Simulation summary

crystal & symmetry & functional & result \\
\hline
ordered In$_{0.75}$Ga$_{0.25}$N & Cm & r2SCAN, harmonic & highest lattice vibrational frequency from the r2SCAN meta-GGA 647 cm-1; lowest cell-doubling phonon frequency (r2SCAN, negative if imaginary) 66 cm-1; band-edge frequency ratio f$_{upper}$/f$_{lower}$ of the first phononic bandgap calculated with r2SCAN (1 if no gap exists) 1.63; r2SCAN rms vibrational amplitude of In per Cartesian direction at 0 K 0.034 Å; r2SCAN In-projected mean phonon frequency ⟨ω⟩ 163 cm-1; ⟨F⟩_In (r²SCAN) 252 N/m \\
DyCoB$_{4}$ & Pbam & r2SCAN, harmonic & highest lattice vibrational frequency from the r2SCAN meta-GGA 940 cm-1; lowest cell-doubling phonon frequency (r2SCAN, negative if imaginary) 62 cm-1; band-edge frequency ratio f$_{upper}$/f$_{lower}$ of the first phononic bandgap calculated with r2SCAN (1 if no gap exists) 1.07; harmonic ρc_v(298 K) from r2SCAN 2.866 MJ/(m³·K) \\
Al$_{2}$TiO$_{5}$ & C2/c & r2SCAN, harmonic & highest lattice vibrational frequency from the r2SCAN meta-GGA 917 cm-1; r2SCAN ω$_{min}$ at q-points doubling the primitive cell (< 0 if imaginary) 68 cm-1; band-edge frequency ratio f$_{upper}$/f$_{lower}$ of the first phononic bandgap calculated with r2SCAN (1 if no gap exists) 1 \\
FeCoAl & P3m1 & r2SCAN, harmonic & highest lattice vibrational frequency from the r2SCAN meta-GGA 398 cm-1; lowest cell-doubling phonon frequency (r2SCAN, negative if imaginary) 71 cm-1; band-edge frequency ratio f$_{upper}$/f$_{lower}$ of the first phononic bandgap calculated with r2SCAN (1 if no gap exists) 1.14; harmonic ρc_v(298 K) from r2SCAN 3.15 MJ/(m³·K) \\